DFT results

Compound & Symmetry & Case & Functional & Median mean free path of heat-carrying phonons [nm] & Median phonon group velocity (heat-carrying modes) [km s⁻¹] & τ_median of heat-conducting phonons [ps] \\
\hline
KBa4Sb3O & I4/mcm & 600 K & r2SCAN+rVV10 & 13 & 1.8 & 7.1 \\
grattarolaite (Fe3O3(PO4)) & R3m & at 600 K & r2SCAN+U & 6.1 & 3.2 & 1.9 \\
Yb2Ru2O7 & Fd-3m & at 600 K & r²SCAN & 32 & 3.0 & 8.0 \\
LiSrAs & Pnma & at 300 K & r²SCAN & 16 & 2.3 & 6.9 \\
KPdPS4 & P42/mnm & at 300 K & r2SCAN+rVV10 & 6.0 & 2.8 & 1.8 \\
CaZn2N2 & P-3m1 & at 300 K & r²SCAN & 46 & 3.7 & 9.7 \\